First-principles data

Compound	Space group	Theory	Result
Cu2HgSiSTe3	Cm	hybrid DFT (HSE06)	unit cell volume (Z = 2) 414.2 Å³
SrPd2Pb2	P4/nmm	DFT (r2SCAN)	volume of the conventional unit cell (Z = 2) 251.0 Å³; volume per atom 25.10 Å³
Mg2RuH6	Fm-3m	r²SCAN+rVV10	volume of the conventional unit cell 285.8 Å³; number of atoms in the cell 36
Li2PdAl	F-43m	DFT (LDA)	unit cell volume (16 atoms) 213.8 Å³
ScMg3	Pm-3n	DFT (r2SCAN)	unit-cell volume 189.2 Å³; number of atoms in the cell 8
Sr2ZrHfO6	P4/mmm	SevenNet-0 (machine-learned potential)	unit cell volume 145.0 Å³; number of atoms in the cell 10
chalcopyrite CuAlTe2	-	r²SCAN+rVV10	unit cell volume 432.5 Å³; number of formula units Z 4
NH4SiBr3	R3c	r²SCAN+D4	conventional cell volume (hexagonal axes, Z = 6) 1052 Å³
NaGeH3	R3m	DFT (LDA)	cell volume (hexagonal axes, 15 atoms) 206.5 Å³
Ir3Ru	Pm-3m	PET-OMat-S (machine-learned potential)	cell volume (Z = 1) 57.20 Å³; volume per atom 14.30 Å³
TiIrRhGa	I-4m2	hybrid DFT (HSE06)	unit cell volume (8 atoms) 112.5 Å³
Zr2NbGe	P4/mmm	DFT (r2SCAN)	conventional cell volume 77.44 Å³; number of formula units Z 1
IrCd2Zn3	R-3m	DFT (r2SCAN)	unit-cell volume (hexagonal axes) 288.4 Å³; number of formula units Z 3
Ag2TeS3	Cc	DFT (r2SCAN)	unit cell volume 567.8 Å³; number of formula units Z 4
Ag2HfBr6	R-3	r²SCAN+D4	unit cell volume (hexagonal axes, 27 atoms) 780.6 Å³
TaInS2	P-6m2	DFT (PBEsol)	unit cell volume (4 atoms) 80.79 Å³
Mn2SnSe4	Cmmm	r²SCAN+rVV10	unit-cell volume 316.6 Å³; number of atoms in the cell 14
KAsS2	P-3m1	DFT (LDA)	conventional cell volume (4 atoms) 86.96 Å³
B2 MgAg	-	vdW-DF-cx	unit cell volume (2 atoms) 35.80 Å³; volume per atom 17.90 Å³
TaNb2W3C5	Cm	PET-MAD-S 1.6 (machine-learned potential)	unit-cell volume (Z = 2) 250.4 Å³; volume per atom 11.38 Å³
CdZn4S3Te2	R3m	Stillinger-Weber (force field)	cell volume V (hexagonal axes) 726.7 Å³; number of formula units Z 3
RbTlIn3Br5	P1	r²SCAN+rVV10	volume of the unit cell 317.5 Å³; number of atoms in the cell 10
Cs2HgSn	Cmcm	DFT (r2SCAN)	cell volume V (16 atoms) 746.7 Å³
Hf2ZrTi3N6	C2/m	DFT (r2SCAN)	unit cell volume (24 atoms) 256.0 Å³; volume per atom 10.67 Å³
NaYIr5Cu5	Cmm2	PET-MAD-S 1.6 (machine-learned potential)	unit cell volume 374.7 Å³; number of formula units Z 2
Ta2NbC3	Ima2	MACE-MPA-0 (machine-learned potential)	volume of the conventional unit cell 297.9 Å³; number of atoms in the cell 24; volume per atom 12.41 Å³
TiH2Cl3	P63/mmc	r²SCAN+U+rVV10	unit cell volume (Z = 2) 247.3 Å³
BaTeI	Immm	PET-MAD-S 1.6 (machine-learned potential)	unit cell volume 534.4 Å³; number of formula units Z 4
AlB2-type BaGa2	P6/mmm	hybrid DFT (HSE06)	unit cell volume 87.82 Å³; number of formula units Z 1; volume per atom 29.27 Å³
Ba2Cd	C2/m	HISS	cell volume V 290.3 Å³; number of formula units Z 2
GeSiO3	Amm2	DFT (r2SCAN)	unit cell volume (10 atoms) 114.9 Å³
Ba2InAsS5	Cmc21	r²SCAN+rVV10	cell volume 926.3 Å³; number of formula units Z 4; volume per atom 25.73 Å³